First-principles data

We ran r²SCAN on CaNb4O8 in #8 and found that its incompressibility is 177 GPa.

When rock-salt LiCl in #225 is calculated with r²SCAN, the zone-center TO phonon frequency is 192 cm⁻¹. Experimentally, LiCl (Fm-3m) has a zone-centre TO phonon of 191 cm⁻¹ (infrared reflectivity oscillator fit).

We ran HSE06 on Li4Sn3O8 in #166 and found that its computed smallest direct gap is 4.43 eV, its computed band gap with SOC is 4.43 eV and its computed smallest same-k valence-to-conduction gap with SOC is 4.43 eV.

When Zr2Co2Al in #65 is calculated with r²SCAN, the V/N is 16.6 Å^3/atom.

When Cu2MgMn3O8 in #212 is calculated with r2SCAN+U, the site-resolved magnetic moment (Cu) is -0.15 μ_B and the site-resolved magnetic moment (Mn) is 2.79 μ_B.

We ran r²SCAN on BaGaF5 in #19 and found that its shortest Ga–F bond length is 1.85 angstrom and its shortest Ba–F bond length is 2.65 angstrom.

When ZnSnSbP in #9 is calculated with r2SCAN+SOC (remark: The undoped crystal's own electrons and holes change the coefficient by 10 μV/K or more up to 10¹⁸ per cm³ at 600 K and up to 10¹⁹ at 900 K, and the second set's often at heavier doping and lower temperature too. Those values hang on the gap, and on giving electrons and holes the same relaxation time. r2SCAN usually makes a gap too narrow. HSE06 gives these bands a gap of 0.91 eV), the undoped Seebeck coefficient at 300 K is -320 μV K⁻¹, the undoped Seebeck coefficient at 600 K is -181 μV K⁻¹ and the undoped Seebeck coefficient at 900 K is -138 μV K⁻¹.

We ran HSE06 on MnCo2Sn in #225 (under uniaxial strain of -1.5% in the [110] direction) (remark: doubtful) and found that its minimum optical phonon frequency ω_min at the Γ point (imaginary modes negative) is 150.7 cm⁻¹.

When LaIr2GaGe in #129 is calculated with r²SCAN, the C_abs/V of a small sphere in water (400–700 nm) is 14 μm²/μm³ and the C_abs/V of a small sphere in water (700–1350 nm) is 6.1 μm²/μm³.

We ran r²SCAN on LaAgIn2 in #63 and found that its lanthanum 5d density of states at the Fermi energy per eV per lanthanum atom is 0.95, its lanthanum 4f density of states at the Fermi energy per eV per lanthanum atom is 0.079, its silver 4d density of states at the Fermi energy per eV per silver atom is 0.085, its indium 5s density of states at the Fermi energy per eV per indium atom is 0.062 and its indium 5p density of states at the Fermi energy per eV per indium atom is 0.36.

When the (111) surface of β-Ni2As2O7 in C2/m (ending in O over O and Ni, from the bulk band edges) is calculated with HSE06, the E_vac − E_CBM is 4.02 eV.

When alpha-PbO2-type SnO2 in Pbcn is calculated with r2SCAN, of the electrons alone, at long wavelengths, the linear birefringence is 0.042 and the refractive index (RI) is 2.052. Experiment gives SnO2 (P42/mnm) a refractive index of 2 (at 589 nm). Experiment gives SnO2 (cassiterite (tetragonal), P42/mnm) a size of the birefringence of 0.096.